## monoclinic FeOCl (space group P2/c)
LDA (VWN) results
magnetic moment: 0.00 μB/formula unit